## rhombohedral Rb3BiBr6 (R3)
r2SCAN+rVV10 results
magnetic moment: 0.00 μB/formula unit

## monoclinic BaSr3Sn4O12 (Pm)
HSE06 results
magnetic moment: 0.00 μB/formula unit

## Ru4Ir3RhCo6 (Pm)
r²SCAN results
remark: another spin order may be lower
magnetic moment: 12.85 μB/formula unit

## gamma-P3N5 (Imm2)
r²SCAN results
magnetic moment: 0.00 μB/formula unit